Cs3CaMg2Br9 [P-3m1] / r2SCAN+rVV10 / energy separation between the two highest valence bands: 0.00 eV
Hf4ZnSnN2 [P-6m2] / r²SCAN / reflectance (λ = 450 nm): 51 % / reflectance (λ = 550 nm): 51 % / reflectance (λ = 633 nm): 55 % / reflectance (λ = 650 nm): 55 %
Ag2In2SnSb [R3m] / r2SCAN+rVV10 / average DOS within approximately ±0.2 eV of the Fermi level: 0.366 states/eV per atom
Na2Ga2GeO6 [C2/m], Al on Ge's site / HSE06 (remark: further charges may be stable) / (−/0) acceptor level above the valence band: 0.99 eV / (−/0) acceptor level below the conduction band: 4.16 eV
ZnBe2S3 [Fdd2], Al on Zn's site, in the growth that favours it most / r2SCAN with HSE06 band edges (remark: further charges may be stable) / E_f(q = +1, EF = E_VBM): -2.08 eV / E_f(q = -1, EF = E_VBM): 5.45 eV
Ca3CSe [Cm] / r²SCAN / ρ: 2.44 g/cm^3 / cohesive energy Ec: 4.22 eV per atom
InAl₂P₃ [Cc] / r²SCAN (remark: signs depend on the cell's orientation) / electronic EO coefficient r33^el: -2.05 pm/V / electronic EO coefficient r21^el: -1.43 pm/V / electronic EO coefficient r62^el: -1.44 pm/V / electronic EO coefficient r11^el: 1.42 pm/V / electronic EO coefficient r51^el: 0.99 pm/V / electronic EO coefficient r42^el: 1.01 pm/V
MgZn₃O₄ [Pmn2₁] / r²SCAN (remark: signs depend on the cell's orientation) / electronic EO coefficient r33^el: -2.86 pm/V / electronic EO coefficient r13^el: 0.99 pm/V / electronic EO coefficient r23^el: 0.99 pm/V / electronic EO coefficient r42^el: 0.97 pm/V / electronic EO coefficient r51^el: 0.97 pm/V
Ti₁₀BSb₆ [P3̄1m] / r²SCAN / average interband ε₂ between 800 and 2500 nm: 36
La₅Te₄S [I4/mmm] / r2SCAN+rVV10 / average La Bader charge: 1.49 e / average Te Bader charge: -1.46 e / average S Bader charge: -1.61 e
wurtzite ZnSe [P63mc], started as wurtzite / GGA-PBEsol / energy relative to the P63mc (form 1) phase: 2.94 meV atom⁻¹
wurtzite indium monophosphide / HSE06 + SOC / intrinsic electrical conductivity divided by the relaxation time at 900 K: 0.00050 ×10¹⁸ per Ω m s
AgMn₂InSe₄ [I4̄], (102) slab / r2SCAN+rVV10 / specific surface energy: 0.55 J m⁻²
Ba₂ScSnO₆ [Fm3̄m] / HSE06 / largest absolute integrated magnetization in any O atomic sphere: 0.18 μ_B
Ga₄Se₃S [C2/m], two-dimensional structure, 2 layers thick / r2SCAN+rVV10 / cleaving energy: 0.25 J m⁻²
KSr₂OsO₅ [Immm] / r2SCAN shifted to the HSE06 gap / computed absorption onset relative to the band gap: 0.08 eV / photon energy at which the direct absorption coefficient reaches 10 μm⁻¹: 2.77 eV / coefficient of direct absorption for 589 nm light: 0.00 per μm / η_max of an ideal 0.5 μm thick solar cell (direct transitions only): 8.4 %
LiCu₃MnS₄ [P4̄3m] / r²SCAN / density of states at the Fermi energy: 0.43 per eV per atom
CaAl2Te4 [I422] / PET-OMAD-S (machine-learned potential) / V/N: 30.3 A^3/atom
SiO₂(110) (I4̄2d)/BiO₂(111) (C2/c) interface / r2SCAN+rVV10 / shortest interfacial contact distance: 1.64 Å
BaPd₂Al₂ [I4/mmm] / r²SCAN / density of states at the Fermi energy: 0.46 per eV per atom
Fe₂Pt₄Pd₃ [C2/m], (100) slab, slab thickness = 8.2 Å / r²SCAN / average DOS within approximately ±0.2 eV of the Fermi level: 0.730 states/eV per atom / spin polarization around the Fermi energy: -21.16 % / highest spin moment of any atom: 3.516 μ_B
CaAg₄Al₈ [I4/mmm] / r²SCAN / volume-specific absorption cross-section σ_abs/V of a small sphere in H₂O (400–700 nm): 8.2 μm²/μm³ / volume-specific absorption cross-section σ_abs/V of a small sphere in H₂O (700–1350 nm): 3.2 μm²/μm³
CdGa2S4 [C2], P on S's site / r2SCAN, against HSE06's band edges / donor energy level below the bottom of the conduction band: 2.09 eV / acceptor ionisation energy (EA − EV): 1.32 eV / energy separation between the deepest defect level and the nearest band edge: 1.32 eV / defect emission peak energy: 1.04 eV / classical capture barrier: 0.48 eV
CdHg₃Te₄ [R3m], under an applied pressure of 2 GPa / HISS / computed lowest direct bandgap: 0.672 eV
La₈As₃SeS₄ [R3̄m] / r²SCAN / TCR at 300 K: 0.36 % per K / electrical resistivity at 77 K: 4.6 μΩ cm / lowest 8 nm nanowire resistivity among the three axes at 300 K: 51 μΩ cm / current-weighted average electron MFP ⟨ℓ⟩ at 300 K: 8.0 nm / Drude relaxation time at 300 K: 13 fs / κe (Wiedemann–Franz, 300 K): 27 W/(m·K)
SrTl(100) (Pm3̄m)/ZrN(100) (Fm3̄m) interface / r2SCAN+rVV10 / work of separation: 1.31 J m⁻² / shortest interfacial contact distance: 2.65 Å / contact potential difference: 1.79 eV
AgCuAl₂Te₄ [I4̄2m] / r2SCAN + SOC (remark: The undoped crystal's own electrons and holes change the coefficient by 10 μV/K or more up to 10¹⁸ per cm³ at 900 K, and the second set's often at heavier doping and lower temperature too. Those values hang on the gap, and on giving electrons and holes the same relaxation time. r2SCAN usually makes a gap too narrow. HSE06 gives these bands a gap of 1.30 eV) / thermopower of the undoped material at 600 K assuming DOS-proportional scattering: -642 μV/K / thermopower of the undoped material at 900 K assuming DOS-proportional scattering: -437 μV/K
Co₂Pt₃Cu [P4/mmm] / r²SCAN / 3d orbital population per Co atom (occupied states): 7.6 / normalized first moment of the occupied Co 3d projected density of states about EF: -2.75 eV / 5d orbital population per Pt atom (occupied states): 9.0 / normalized first moment of the occupied Pt 5d projected density of states about EF: -3.59 eV / 3d orbital population per Cu atom (occupied states): 9.7 / normalized first moment of the occupied Cu 3d projected density of states about EF: -2.46 eV
NiCr5S8 [P2/m] / r²SCAN / spontaneous magnetization: 0.70 T / degree of spin polarisation at the Fermi energy: 100 %
In₁₄GaBi [P4/mmm] / r²SCAN / absorptive part of the interband relative permittivity at 3 eV: 5.8 / absorptive part of the interband relative permittivity at 5 eV: 1.2
hcp elemental ruthenium, vacancy-assisted diffusion of substitutional aluminum on ruthenium sites / r²SCAN / migration barrier in all three dimensions: 2.11 eV / highest transition-state energy among solute hops: 0.89 eV / diffusional activation energy: 4.76 eV / monovacancy formation energy: 2.89 eV / solute-vacancy binding energy (positive = attractive): 0.24 eV
PdNiIn₂Bi [P3m1] / HSE06 (remark: doubtful: it includes the strain energy of another functional's geometry) / E_form: -0.27 eV per atom